Computed values

Task: estimate the DFT (PBEsol) result for orthorhombic La1 Mn1 Si2 [Cmcm, no. 63].
Answer: E_f -0.63 eV/atom

Q: What does r²SCAN+rVV10 give for monoclinic Rb6 S25 Ta4 [C2/c, no. 15]?
A: The E_f is -0.93 eV/atom.

Q: What does DFT (PBEsol) give for tetragonal Fe4 Sn3 [I4/mmm, no. 139]?
A: The E_f is 0.13 eV/atom.

Q: What does r2SCAN meta-GGA give for orthorhombic Pd3 Se1 [Immm, no. 71]?
A: The E_f is -0.10 eV/atom.

Q: What does r²SCAN+rVV10 give for monoclinic Co1 Se2 Te1 [P21/m, no. 11]?
A: The E_f is -0.15 eV/atom.

Task: estimate the HSE06+D3(BJ) result for triclinic C18H10O4 [P-1, no. 2] (remark: doubtful: the cell isn't fully relaxed).
Answer: E_f -0.19 eV/atom

Q: What does PET-MAD-S 1.6 (machine-learned potential) give for orthorhombic C3 Ti1 Zr2 [Immm, no. 71]?
A: The E_f is -1.00 eV/atom.

Q: What does r²SCAN+rVV10 give for monoclinic Au1 Co1 S2 [P2/c, no. 13]?
A: The E_f is -0.44 eV/atom.

Task: estimate the r2SCAN meta-GGA result for tetragonal H1 In1 Y2 [P4/nmm, no. 129].
Answer: E_f -0.58 eV/atom

Q: What does r2SCAN meta-GGA give for tetragonal Au1 Pd2 Zn1 [P4/mmm, no. 123]?
A: The E_f is -0.40 eV/atom.

Task: estimate the r²SCAN+rVV10 result for orthorhombic Cu1 Hf1 Rb1 S2 Te1 [Cmcm, no. 63].
Answer: E_f -1.25 eV/atom

Task: estimate the r2SCAN meta-GGA result for cubic As1 Cu3 S4 [P-43m, no. 215].
Answer: E_f -0.29 eV/atom
Experimentally, As1 Cu3 S4 (enargite, Pmn21) has a formation enthalpy of -179 kJ/mol (298.15 K).

Task: estimate the r²SCAN+rVV10 result for C3H9NO3S [P212121].
Answer: E_f -0.54 eV/atom

Task: estimate the r2SCAN meta-GGA result for monoclinic Ir4 Ni3 V2 [C2/m, no. 12].
Answer: E_f -0.33 eV/atom

Task: estimate the r²SCAN+U+rVV10 result for BiCu2Br6 [P-1].
Answer: E_f -0.58 eV/atom

Task: estimate the rev-vdW-DF2 result for rhombohedral Ag1 Pd2 Pt1 [R-3m, no. 166].
Answer: E_f -0.03 eV/atom

Q: What does r2SCAN meta-GGA give for orthorhombic Cu1 K1 Nd2 S4 [Cmcm, no. 63]?
A: The E_f is -1.89 eV/atom.

Q: What does SG4 give for monoclinic Cs1 I6 K2 Tl3 [Cm, no. 8]?
A: The E_f is -1.08 eV/atom.

Q: What does r²SCAN+rVV10 give for C10H6Cu2N4 [C2/c]?
A: The E_f is 0.14 eV/atom.

Q: What does mBEEF give for In4AlPSb4 [R3m]?
A: The E_f is -0.20 eV/atom.

Task: estimate the r2SCAN meta-GGA result for cubic Eu1 Na1 Sn1 Tl1 [F-43m, no. 216].
Answer: E_f -0.46 eV/atom

Task: estimate the r2SCAN meta-GGA result for Mg2Ir12P7 [P-6].
Answer: E_f -0.51 eV/atom

Task: estimate the r²SCAN+U result for triclinic Cu1 Dy2 O14 S2 Te2 [P-1, no. 2].
Answer: E_f -2.10 eV/atom

Q: What does HSE06 hybrid DFT give for AlAs [Pbca]?
A: The E_f is -0.54 eV/atom.
As measured, AlAs (F-43m) has a formation enthalpy of -27.8 kcal/mol (298 K).